Crystal	Space group	System	Method	Remark	Result
C7H7KO6S	P-1	-	r2SCAN+rVV10	-	elastic constant (C45) 3.5 GPa; elastic constant (C46) -2.0 GPa; elastic constant (C56) -1.6 GPa
monoclinic Sr2FeB2O6	C2/m	-	r2SCAN+U shifted to the HSE06 gap	-	refractive index at long wavelengths 1.78; electronic permittivity 3.18; refractive index at 589 nm 1.81; birefringence at long wavelengths 0.063; birefringence at 589 nm 0.068; Abbe number 51
TaPtAl	F-43m	at 300 K	r²SCAN	-	frequency below which heat is carried (50%) 80 cm-1; frequency below which heat is carried (90%) 120 cm-1
cubic Ta3LaBa4O12	Im-3m	-	r²SCAN	-	interband ε2 (3 eV) 0.19; interband ε2 (5 eV) 1.7
tetragonal Al2SnB2O6F2	I41/amd	Sb on the Sn site (SbSn)	r2SCAN with HSE06 band edges	further charges may be stable	unpaired electrons (charge +1) 0.00; unpaired electrons (charge 0) 1; unpaired electrons (charge -1) 2; unpaired electrons (charge -2) 1; unpaired electrons (charge -3) 0.00
orthorhombic Ca5As2OS	Cmc21	-	r²SCAN	-	field gradient Vzz (O) 2.62 ×10²¹ V/m²; field gradient's asymmetry (O) 0.54; quadrupole coupling size (O) 1.62 MHz; highest NQR line (O) 0.463 MHz; field gradient Vzz (S) 1.25 ×10²¹ V/m²; field gradient's asymmetry (S) 0.91
monoclinic Ga2ZnAu6	C2/m	-	r²SCAN	-	plasma frequency 5.89 eV; rms Fermi velocity 9.92 ×10⁵ m/s; resistivity times mean free path 14.7 ×10⁻¹⁶ Ω m²; lowest plasma frequency 5.13 eV; highest plasma frequency 6.68 eV; resistivity times mean free path along best axis 11.6 ×10⁻¹⁶ Ω m²
Cu2In2Te3S	C2	Mg on Cu's site	HSE06	-	transition level above valence band (+1/0) 0.99 eV; transition level below conduction band (+1/0) 0.00 eV